- NaLi2BiI6 (R3): WC unit cell volume (hexagonal axes, Z = 3) 1052 Å³
- Li2MgSiTe4 (No. 82): HSE12 unit cell volume 487.7 Å³, number of formula units Z 2, volume per atom 30.48 Å³
- Be2CdZn2Te5 (No. 160): r2SCAN unit cell volume (hexagonal axes) 822.3 Å³, number of atoms in the cell 30
- In3GaAl4Sb8 (No. 6): MACE-MPA-0 (machine-learned potential) unit cell volume 513.6 Å³, number of atoms in the cell 16
- silver bismuth telluride (No. 166): r2SCAN unit cell volume (hexagonal axes, Z = 3) 356.6 Å³, volume per atom 29.72 Å³
- aluminum phosphate (No. 82): LDA unit cell volume (12 atoms) 181.4 Å³, volume per atom 15.11 Å³
- CoNi2IrAl4 (No. 47): r2SCAN unit cell volume (Z = 1) 96.86 Å³, volume per atom 12.11 Å³
- Ti4AgCu (No. 123): MACE-MPA-0 (machine-learned potential) unit cell volume 97.73 Å³, number of formula units Z 1
- anatase-type tin dioxide: rigid-ion Morse (force field) unit cell volume (Z = 4) 158.7 Å³
- Sc6GaTe5 (No. 12): r2SCAN+rVV10 unit cell volume (Z = 2) 591.1 Å³
- Ga2S2Se (Imm2): PBEsol unit cell volume (Z = 2) 222.1 Å³
- gamma-germanium nitride (No. 227): PBEsol unit cell volume 558.0 Å³, number of formula units Z 8
- Ir8GeSi7 (No. 146): MACE-MPA-0 (machine-learned potential) unit cell volume (hexagonal axes) 641.9 Å³, number of formula units Z 3
- Y2SbTe (No. 166): MACE-MPA-0 (machine-learned potential) unit cell volume (hexagonal axes, Z = 3) 357.4 Å³
- Na2Ti2As2O (No. 139): rVV10 unit cell volume 255.4 Å³, number of atoms in the cell 14, volume per atom 18.24 Å³
- In2AlBN4 (No. 38): LDA unit cell volume (Z = 2) 179.3 Å³
- In5GaSbPAs4 (No. 6): PET-OMat-S (machine-learned potential) unit cell volume (12 atoms) 350.2 Å³, volume per atom 29.18 Å³
- Mg19P2N10Te (No. 194): r2SCAN unit cell volume (Z = 2) 912.0 Å³, volume per atom 14.25 Å³
- Pr2MnGe2 (No. 127): PBE unit cell volume (Z = 2) 238.8 Å³
- Li2PtH4 (I4/mmm): r2SCAN unit cell volume (Z = 2) 132.0 Å³, volume per atom 9.430 Å³
- HfZr3Ir4Sb4 (No. 111): HSE06 unit cell volume 255.6 Å³, number of atoms in the cell 12
- CaC2-type lutetium dicarbide: PBE0 unit cell volume (Z = 2) 77.04 Å³, volume per atom 12.84 Å³
- SmFe4Al8 (No. 139): r2SCAN unit cell volume 384.5 Å³, number of formula units Z 2
- Ni9O14 (No. 2): r2SCAN+U unit cell volume 469.2 Å³, number of atoms in the cell 46
- Ga6As4PSb (No. 1): GFN1-xTB (tight binding) unit cell volume (Z = 1) 309.6 Å³
- Mg3ZnO4 (Pm-3m): MACE-MPA-0 (machine-learned potential) unit cell volume (8 atoms) 78.30 Å³, volume per atom 9.788 Å³
- MoP (P-6m2): vdW-DF-C09 unit cell volume 28.72 Å³, number of formula units Z 1
- SmCrS3 (No. 62): r2SCAN unit cell volume 374.8 Å³, number of atoms in the cell 20
- PbSn4S5 (No. 166): LDA unit cell volume (hexagonal axes, 30 atoms) 701.4 Å³
- Nb2Ru5Ir (Amm2): PET-MAD-S 1.6 (machine-learned potential) unit cell volume 233.1 Å³, number of formula units Z 2, volume per atom 14.57 Å³
- Y2WCo2 (No. 71): PBEsol unit cell volume 180.5 Å³, number of atoms in the cell 10
- Sr6N3Cl2F (No. 164): rev-vdW-DF2 unit cell volume 256.7 Å³, number of formula units Z 1